Task: estimate the PBEsol, Reuss's bound at 300 K result for Mg2Zn2Mo5N9 in P-6m2.
Answer: PBEsol Reuss bulk modulus KR at 300 K 261.9 GPa

Q: What does Boltzmann equation in PET-MAD, on a structure that the potential relaxed and DFT didn't give for PbBeF4 in I41/a (temperature: 300)?
A: The relative coherence contribution to the lattice thermal conductivity at 300 K (BTE, machine-learned potential) is 32 %, the MLIP-BTE ratio of four-phonon to total scattering for heat-conducting modes at T = 300 K is 17 % and the phonon mean free path at 50% cumulative lattice thermal conductivity at 300 K (BTE, machine-learning potential) is 2.5 nm.